First-principles data

Task: estimate the r2SCAN+rVV10 result for Sr4YS5 (I4/m, tetragonal).
Answer: calculated energy gap 0.0 eV

Q: What does r²SCAN give for Mg2Ir5GaSi2 (P4/mbm, tetragonal)?
A: The Ga quadrupolar coupling constant C_Q (absolute value) is 8.24 MHz, the highest ν_NQR(Ga) is 4.12 MHz and the electric field gradient V_zz at Si is -2.20 ×10²¹ V/m².

Task: estimate the r²SCAN result for SrIr3Si2 (Imma).
Answer: N(E_F) with SOC 0.32 per eV per atom

Task: estimate the optB86b-vdW result for Na2LiCu3C6 (R32, rhombohedral) (remark: doubtful: it includes the strain energy of another functional's geometry).
Answer: heat of formation 0.3 eV/atom

Q: What does r²SCAN give for Sr8Rh3Ag2 (Cmmm)?
A: The plasma energy ħω_p is 1.86 eV, the Fermi-surface rms average of v_F is 3.30 ×10⁵ m/s, the resistivity–mean free path product (ρλ) is 50.2 ×10⁻¹⁶ Ω m², the plasma frequency along the direction where it is lowest is 1.64 eV, the Drude plasma energy (maximum over directions) is 2.03 eV and the figure of merit ρλ along the optimal transport axis is 43.0 ×10⁻¹⁶ Ω m².

Task: estimate the r2SCAN+rVV10 result for InGaThCl6 (P-31c, trigonal).
Answer: minimum thorium–chlorine bond distance d_min 2.69 angstrom, minimum gallium–chlorine bond distance d_min 2.97 angstrom and minimum indium–chlorine bond distance d_min 3.14 angstrom

Q: What does MACE-MPA-0 (machine-learned potential) give for CaZn3SeTe3 (R3m, rhombohedral) (-0.8% (0001) biaxial strain)?
A: The mean atomic volume is 31 Å³ per atom.

Task: estimate the r²SCAN result for the Zr3GeO (100) surface (Cmcm, orthorhombic) (5.3 Å thick).
Answer: DOS within ~0.2 eV of E_F 0.548 states/eV per atom